Calculated properties

With HSE06, we obtain for TaNb2W2Mo in Cmmm a unit-cell volume (12 atoms) of 199.0 Å³. Calculations on As3Te4 in R-3m with LDA yield a volume of the unit cell (hexagonal axes, 21 atoms) of 539.7 Å³ and a volume per atom of 25.70 Å³. Calculations on Ag3TiS4 in P-43m with r²SCAN+rVV10 yield a volume of the conventional unit cell (Z = 1) of 212.8 Å³ and a volume per atom of 26.60 Å³. With LDA, we obtain for NbRu2 in P63/mmc a unit cell volume of 85.81 Å³, a number of formula units Z of 2 and a volume per atom of 14.30 Å³. Calculations on Y4Au3Zn in P4/mmm with r2SCAN yield a cell volume of 183.4 Å³ and a number of formula units Z of 1. With r²SCAN+rVV10, we obtain for AgSbTe in P21/m a unit cell volume of 175.8 Å³ and a number of formula units Z of 2. With PBEsol, we obtain for Mg2STe in P3m1 a unit cell volume (8 atoms) of 220.4 Å³. Calculations on Y10CdAg in Pmmm with r2SCAN yield a unit cell volume (12 atoms) of 367.5 Å³. With HSE03+SOC, we obtain for Ir2PtCuAl2 in C2 a cell volume V (Z = 2) of 165.7 Å³ and a volume per atom of 13.81 Å³. Calculations on RbIn2IBr2 in I4/mmm with r2SCAN yield a cell volume V (Z = 2) of 495.5 Å³. Calculations on ZnSiN2 in R3m with PBE yield a unit-cell volume (hexagonal axes) of 130.1 Å³, a number of formula units Z of 3 and a volume per atom of 10.85 Å³. With r2SCAN, we obtain for Tl2CuPS4 in C2 a volume of the unit cell (Z = 2) of 396.0 Å³ and a volume per atom of 24.75 Å³. Calculations on Ca6SeTeS4 in C2 with HSE06 yield a conventional cell volume (Z = 2) of 605.1 Å³. With r²SCAN+rVV10, we obtain for In2Se3 (diindium triselenide) in R-3c a unit cell volume (hexagonal axes) of 765.0 Å³ and a number of atoms in the cell of 30. Calculations on Cu2Fe2Ge4O13 in P21/m with r²SCAN+U yield a cell volume (42 atoms) of 502.3 Å³. Calculations on NaTa2O4N in Cmmm with r²SCAN+rVV10 yield a cell volume (16 atoms) of 198.6 Å³.